Computed values

Crystal & Symmetry & Theory & Daylight transmittance of a 10 nm film [%] & Width of the photon-energy range with hyperbolic dispersion [eV] & Mean imaginary part of the interband dielectric function from 800 to 2500 nm \\
\hline
Sc5PdPt4 & P4/mmm & r2SCAN meta-GGA & 55 & 0.00 & 8.8 \\
CaNbO3 & R3c & r2SCAN meta-GGA & 94 & 0.00 & 1.6 \\
KThCu2P2 & P-3m1 & r2SCAN meta-GGA & 45 & 0.35 & 4.1 \\
Sc3Hf2TaN6 & C2/m & r2SCAN meta-GGA & 75 & 0.00 & 28 \\